First-principles data

- (103) TlLiSe₂ surface [No. 122]: r2SCAN meta-GGA surface energy 0.40 J/m²
- Cr₅P₃ [No. 140]: r2SCAN meta-GGA nearest neighbours (Cr–P) 2.36 Å
- K2AuSb [Cmcm]: G₀W₀@r2SCAN (with r2SCAN's spin-orbit coupling added) computed least direct gap by G0W0 with spin-orbit coupling 1.87 eV, computed excess of the least direct gap over the band gap by G0W0 with spin-orbit coupling 0.13 eV
- Sr3AlSbO7 [I4mm]: r2SCAN meta-GGA hydrostatic bulk modulus 114 GPa
- Ag0.875Cu0.125InSe2 [I-42d], random alloy: r2SCAN+rVV10 volume 27.1 Å³ per atom
- CoLaCa [No. 63]: r2SCAN meta-GGA resistivity times mean free path along worst axis 45.4 ×10⁻¹⁶ Ω m²
- (NH4)2PO3F [Pna21]: r2SCAN+rVV10 electron mass (along b) 0.53 m_e, electron mass (along a) 0.54 m_e, electron mass (along c) 0.56 m_e
- P-AlTi₃C, biaxial ε∥ = -1.2%, (001) plane: HSE03 volume 14.0 Å³ per atom
- manganotantalite (manganese(II) tantalate): r2SCAN+U sizes of spin moments (with spin-orbit coupling, Mn) 4.12 μB
- film of LaSF(001) (P4/nmm) on MgGeAs₂(100) (I4̄2d): r2SCAN+rVV10 work of separation 0.87 J/m², shortest distance across 2.43 Å, interface dipole 0.17 eV
- LuKO₂ [No. 194]: DFT (PBEsol) hole mass (harmonic mean over directions) 1.210 m_e, shear modulus (Hill average) 56.56 GPa, Young's modulus (Hill average) 141.0 GPa, elastic constant C11 212.8 GPa, elastic constant C12 56.86 GPa
- Cu₂SiS₃ [No. 36], S_Si: HSE06 hybrid DFT (remark: further charges may be stable) zero phonon line (hole capture at charge -2) 1.40 eV, relaxation energy (hole capture at charge -2) 0.30 eV, mean phonon energy (hole capture at charge -2) 25 meV, classical barrier to nonradiative capture (hole capture at charge -2) 1.00 eV, emission peak if radiative (hole capture at charge -2) 1.10 eV, emission width at 300 K (hole capture at charge -2) 0.30 eV